{"formula": "BeCeGeH", "sg": "P4/nmm", "xc": "r²SCAN", "E_hull [meV per atom]": 104, "atomization energy per atom [eV per atom]": 4.11, "DOS at EF [per eV per atom]": 0.26, "bare Sommerfeld coefficient [mJ/(mol K²)]": 2.44, "density ρ [g/cm3]": 6.07}